TaTiNbMo3 (P21/m) by PBEsol → cell volume V (12 atoms) 193.1 Å³
Cd2Zn3HgS5Te (P1) by Stillinger-Weber (force field) → volume of the unit cell 283.7 Å³, number of formula units Z 1
AgInSe2 (P4/nmm) by PET-OMAD-S (machine-learned potential) → unit cell volume 174.9 Å³, number of formula units Z 2, volume per atom 21.86 Å³
SrMgAg2Zn2 (P-3m1) by OFR2 → unit cell volume (Z = 1) 126.4 Å³
BaNi2Si2N (I4/mmm) by MACE-MPA-0 (machine-learned potential) → unit cell volume (12 atoms) 192.3 Å³, volume per atom 16.03 Å³
CuBeGaSe3 (Cc) by r²SCAN+rVV10 → unit cell volume 479.5 Å³, number of atoms in the cell 24, volume per atom 19.98 Å³
germanium disulphide (GeS2) (I41/amd) by vdW-DF3-opt1 → cell volume (12 atoms) 246.8 Å³
FrFeSn2O6 (P2/c) by r²SCAN+U → volume of the unit cell 375.0 Å³, number of atoms in the cell 20, volume per atom 18.75 Å³
PdPtCuIn (Pmmm) by r2SCAN → unit cell volume 61.28 Å³, number of atoms in the cell 4
CaSc3Al8 (P3m1) by r2SCAN → unit-cell volume 224.5 Å³, number of atoms in the cell 12
Sc2InN (R-3m) by r2SCAN → volume of the conventional unit cell (hexagonal axes) 205.4 Å³, number of formula units Z 3
BaCaAl8 (Cmmm) by PBE → volume of the unit cell 451.2 Å³, number of formula units Z 2
SrCa (Pm-3m) by PBEsol → cell volume V (2 atoms) 90.91 Å³
GdPd3 (Pm-3m) by r2SCAN → cell volume V (Z = 1) 69.68 Å³, volume per atom 17.42 Å³
KCu4In6 (P-6m2) by PET-OMAD-S (machine-learned potential) → cell volume V 222.5 Å³, number of formula units Z 1
zinc orthosilicate phase II by HSE06 → cell volume 321.5 Å³, number of atoms in the cell 28
YScC3N6 (Cm) by MACE-MPA-0 (machine-learned potential) → unit cell volume (22 atoms) 268.9 Å³
ZnGe4O9 (C2) by rigid-ion Morse (force field) (remark: doubtful: it relaxed to a cell whose proportions differ from the given one's by over 8%) → volume of the conventional unit cell (28 atoms) 362.8 Å³
BaLa3TeS3 (Imma) by SevenNet-l3i5 (machine-learned potential) → volume of the conventional unit cell 941.5 Å³, number of formula units Z 4
A15 trichromium silicide by MACE-MPA-0 (machine-learned potential) → volume of the unit cell (8 atoms) 91.13 Å³
La5Ge3 (P63/mcm) by vdW-DF3-opt2 → cell volume V 474.4 Å³, number of atoms in the cell 16
Li2MnN2 (P-3m1) by r2SCAN → cell volume 41.15 Å³, number of atoms in the cell 5
USiTe3 (R-3) by PBE → conventional cell volume (hexagonal axes, 30 atoms) 1096 Å³, volume per atom 36.53 Å³
carbon dioxide phase I by r²SCAN+rVV10 (remark: doubtful) → volume of the unit cell 161.2 Å³, number of atoms in the cell 12, volume per atom 13.43 Å³